Simulation summary

formula & symmetry & system & functional & result & experimental value \\
\hline
PdNiSi4 & R-3m & - & PET-OMat-S (machine-learned potential) & minimum optical phonon frequency ω_min at the Γ point (imaginary modes negative) 60.22 cm^-1 & - \\
D022 NbAl3 & - & - & DFT-PBE & minimum optical phonon frequency ω_min at the Γ point (imaginary modes negative) 161.1 cm^-1 & - \\
wurtzite ZnO & P63mc & at 7.5 GPa & DFT-PBEsol & minimum optical phonon frequency ω_min at the Γ point (imaginary modes negative) 81.96 cm^-1; average κL at 300 K 41.41 W/(m K); basal-plane (⊥ c) lattice thermal conductivity at T = 300 K 37.86 W/(m K); lattice contribution to the c-axis thermal conductivity at 300 K 48.52 W/(m K); lattice thermal conductivity (κxx + κyy + κzz)/3 at 300 K with one isotope per element 46.48 W/(m K) & ZnO (P63mc) at ambient pressure: thermal conductivity 60 W/(m K) (ceramic, 298 K, 0.5% porosity), thermal conductivity 54 W/(m K) (single crystal, along c, 300 K); ZnO (wurtzite, P63mc) at ambient pressure: thermal conductivity 60 W/(m K) (in the basal plane) \\
B2AsSb & P-4m2 & +1.2% equibiaxial strain in (001) & PET-MAD-S 1.6 (machine-learned potential) & minimum optical phonon frequency ω_min at the Γ point (imaginary modes negative) 158.7 cm^-1 & - \\
NiSi2 & Fm-3m & [001], [110] shear strain component = +4.5% & DFT-PBEsol & minimum optical phonon frequency ω_min at the Γ point (imaginary modes negative) 290.4 cm^-1; electron-phonon mass enhancement parameter λ 0.291; conduction-electron mean free path at 300 K 12.89 nm & - \\
WMo3 & P2/m & - & SevenNet-l3i5 (machine-learned potential) & minimum optical phonon frequency ω_min at the Γ point (imaginary modes negative) 108.8 cm^-1 & - \\
sphalerite-type CdTe & - & -2% equibiaxial strain in (001) & DFT (LDA) & minimum optical phonon frequency ω_min at the Γ point (imaginary modes negative) 150.2 cm^-1 & - \\
W2GeSi & P-6m2 & - & DFT-PBEsol & minimum optical phonon frequency ω_min at the Γ point (imaginary modes negative) 145.2 cm^-1; phonon contribution to the basal-plane electrical resistivity at 300 K 20.53 μΩ cm; phonon contribution to the c-axis resistivity at 300 K 8.711 μΩ cm; electron-phonon mass enhancement parameter λ 0.194; conduction-electron mean free path at 300 K 14.90 nm & - \\
PdTe2 & P-3m1 & -1.2% equibiaxial strain in (0001) & DFT-PBE & minimum optical phonon frequency ω_min at the Γ point (imaginary modes negative) 79.46 cm^-1 & - \\
PbTiO3 & P4mm & +1% biaxial strain in the (001) plane & DFT-PBEsol & minimum optical phonon frequency ω_min at the Γ point (imaginary modes negative) 74.00 cm^-1; average κL at 300 K 3.745 W/(m K); basal-plane (⊥ c) lattice thermal conductivity at T = 300 K 4.332 W/(m K); lattice thermal conductivity (κxx + κyy + κzz)/3 at 300 K with one isotope per element 3.753 W/(m K) & unstrained PbTiO3 (P4mm): thermal conductivity 2 W/(m K) (single crystal) \\
AuPd2InSn2 & P-3m1 & - & PET-MAD-S 1.6 (machine-learned potential) & minimum optical phonon frequency ω_min at the Γ point (imaginary modes negative) 38.31 cm^-1 & - \\
ZrHfN2 & P-6m2 & - & DFT-PBEsol & minimum optical phonon frequency ω_min at the Γ point (imaginary modes negative) 155.5 cm^-1; phonon contribution to the basal-plane electrical resistivity at 300 K 27.54 μΩ cm; electron-phonon mass enhancement parameter λ 0.344; conduction-electron mean free path at 300 K 9.685 nm & - \\
GaAl2BN4 & I-42m & - & PET-MAD-S 1.6+D3(BJ) (machine-learned potential) & minimum optical phonon frequency ω_min at the Γ point (imaginary modes negative) 272.2 cm^-1 & - \\
B1 NaCl & - & under biaxial strain of +1.5% in the (001) plane, other dimensions fixed & optB88-vdW & minimum optical phonon frequency ω_min at the Γ point (imaginary modes negative) 156.8 cm^-1 & - \\
Ti3CdN & Pm-3m & - & DFT-PBEsol & minimum optical phonon frequency ω_min at the Γ point (imaginary modes negative) 166.1 cm^-1; electron-phonon mass enhancement parameter λ 0.424; conduction-electron mean free path at 300 K 2.860 nm & - \\
NiAs-type PtSn & - & - & optB88-vdW & minimum optical phonon frequency ω_min at the Γ point (imaginary modes negative) 65.89 cm^-1 & - \\
NaSbF6 & Fm-3m & -1.5% uniaxial strain along [111] & DFT-PBEsol & minimum optical phonon frequency ω_min at the Γ point (imaginary modes negative) -37.54 cm^-1 & - \\
B1 ZrC & - & +1.5% equibiaxial strain in (001) & PET-OMAD-S (machine-learned potential) & minimum optical phonon frequency ω_min at the Γ point (imaginary modes negative) 362.0 cm^-1 & - \\
MgLi2O2 & P-3m1 & - & DFT (LDA) & minimum optical phonon frequency ω_min at the Γ point (imaginary modes negative) 321.8 cm^-1 & - \\
ZrTaSi & Ima2 & - & DFT-PBEsol & minimum optical phonon frequency ω_min at the Γ point (imaginary modes negative) 107.6 cm^-1; electron-phonon mass enhancement parameter λ 0.361; conduction-electron mean free path at 300 K 5.760 nm & - \\
YTiGa & P4/nmm & - & DFT-PBEsol & minimum optical phonon frequency ω_min at the Γ point (imaginary modes negative) 95.54 cm^-1; phonon contribution to the basal-plane electrical resistivity at 300 K 83.76 μΩ cm; phonon contribution to the c-axis resistivity at 300 K 129.5 μΩ cm; electron-phonon mass enhancement parameter λ 0.492; conduction-electron mean free path at 300 K 2.238 nm & - \\
W2Nb & P-3m1 & - & DFT-PBEsol & minimum optical phonon frequency ω_min at the Γ point (imaginary modes negative) 156.4 cm^-1; phonon contribution to the basal-plane electrical resistivity at 300 K 3.591 μΩ cm; phonon contribution to the c-axis resistivity at 300 K 3.732 μΩ cm; electron-phonon mass enhancement parameter λ 0.204; conduction-electron mean free path at 300 K 23.22 nm & - \\
VW3N4 & P-6m2 & - & PET-OMAD-S (machine-learned potential) & minimum optical phonon frequency ω_min at the Γ point (imaginary modes negative) 74.10 cm^-1 & - \\
In2Ga3N5 & R3m & - & MACE-MPA-0 (machine-learned potential) & minimum optical phonon frequency ω_min at the Γ point (imaginary modes negative) 56.51 cm^-1 & - \\
Cs2NaAlCl6 & Fm-3m & - & DFT-PBEsol & minimum optical phonon frequency ω_min at the Γ point (imaginary modes negative) 51.83 cm^-1; one-third of the trace of the high-frequency dielectric tensor 2.944; directionally averaged long-wavelength refractive index 1.716; birefringence (ne − no) 0.000 & - \\
AuCu3-type LuPt3 & - & - & PET-OMat-S (machine-learned potential) & minimum optical phonon frequency ω_min at the Γ point (imaginary modes negative) 115.6 cm^-1 & - \\
TaNb3 & P4/mmm & - & DFT-PBEsol & minimum optical phonon frequency ω_min at the Γ point (imaginary modes negative) 100.3 cm^-1; phonon contribution to the basal-plane electrical resistivity at 300 K 17.98 μΩ cm; phonon contribution to the c-axis resistivity at 300 K 16.93 μΩ cm; electron-phonon mass enhancement parameter λ 1.199; conduction-electron mean free path at 300 K 2.759 nm & - \\
Sr2NbTiO6 & P4/mmm & - & SevenNet-l3i5 (machine-learned potential) & minimum optical phonon frequency ω_min at the Γ point (imaginary modes negative) 74.80 cm^-1 & - \\
RuCoSi & F-43m & - & PET-OMat-S (machine-learned potential) & minimum optical phonon frequency ω_min at the Γ point (imaginary modes negative) 233.7 cm^-1 & - \\
fluorite-type NbH2 & - & - & MACE-MPA-0 (machine-learned potential) & minimum optical phonon frequency ω_min at the Γ point (imaginary modes negative) 1095 cm^-1 & - \\
HfS2 & - & two-dimensional (2D) nanosheet, strained +2.25% along both in-plane axes & DFT-PBE & minimum optical phonon frequency ω_min at the Γ point (imaginary modes negative) 135.0 cm^-1 & - \\
RuTaAl2 & I4/mmm & - & PET-OMAD-S (machine-learned potential) & minimum optical phonon frequency ω_min at the Γ point (imaginary modes negative) 114.9 cm^-1 & - \\